DFT results

formula; space group; functional; remark; result
B₃Ru₇; P6₃mc; LDA; -; magnetic moment 0.00 μB/formula unit
SrGeP2Se6; P21; r2SCAN+rVV10; -; total magnetic moment per formula unit 0.00 μB
Ba₄NiO₁₂Re₂; R3m; r2SCAN+U; the magnetic order is undecided; magnetic moment per formula unit 2.00 μB
Cu₄Ti₃; I4/mmm; HSE06; other calculations of this phase find no net moment; magnetic moment 0.61 μB per formula unit
RhRu; Pm-3m; rVV10; another spin order may be lower; net moment 1.10 μB/formula unit
HNi₂; R-3m; LDA; -; magnetic moment 0.35 μB/formula unit
Br₆CsLi₂U; C2/c; r2SCAN+U; -; magnetic moment per formula unit 3.0 μB
ClLa₂O₂; P4/nmm; r2SCAN+rVV10; -; magnetic moment 0.00 μB/formula unit
CuAlTe2; I-42d; r2SCAN+rVV10; -; net magnetic moment 0.00 μB/formula unit
Ni4Zn; I4/m; vdW-DF2; -; total magnetic moment 1.27 μB/formula unit
Cu₂S₄VZn; I-4; PBEsol; another spin order may be lower; net moment 1.00 μB/formula unit
CuHgITe; R3m; r2SCAN+rVV10; -; magnetic moment 0.00 μB/formula unit